Calculated properties

## MgIn2GeN4 in No. 121
PET-OMat-S (machine-learned potential) results
cell volume: 224.4 Å³
number of atoms in the cell: 16

## orthorhombic ZnSiN2 in Pna21
HSE06 hybrid DFT results
volume of the unit cell: 165.0 Å³
number of atoms in the cell: 16

## LaAuAgGe2 in No. 119
GGA-PBEsol results
conventional cell volume (Z = 2): 202.3 Å³
volume per atom: 20.23 Å³

## CoAu2Ga2 in No. 156
r2SCAN meta-GGA results
remark: doubtful
volume of the conventional unit cell (Z = 1): 84.57 Å³

## Y2Al3 in No. 71
r2SCAN meta-GGA results
unit-cell volume: 227.8 Å³
number of atoms in the cell: 10

## Hf2InB in No. 194
r2SCAN meta-GGA results
unit cell volume (Z = 2): 151.8 Å³
volume per atom: 18.98 Å³

## LiAuH2 in No. 166
r2SCAN meta-GGA results
unit cell volume (hexagonal axes): 128.4 Å³
number of atoms in the cell: 12

## Cr2HfO8 in No. 2
r2SCAN+rVV10 results
unit-cell volume: 321.0 Å³
number of atoms in the cell: 22

## Cd3Mg3S2Se4 in No. 164
HSE06 hybrid DFT results
unit cell volume: 249.6 Å³
number of formula units Z: 1

## Hg2SnSe4 in No. 121
r2SCAN+rVV10 results
cell volume V: 405.2 Å³
number of atoms in the cell: 14

## BaMgCu2 in R-3m
MACE-MPA-0 (machine-learned potential) results
conventional cell volume (hexagonal axes): 304.5 Å³
number of atoms in the cell: 12
volume per atom: 25.37 Å³

## Ba2Zr6BCl17 in No. 87
MACE-MPA-0+D3(BJ) (machine-learned potential) results
unit cell volume (52 atoms): 1313 Å³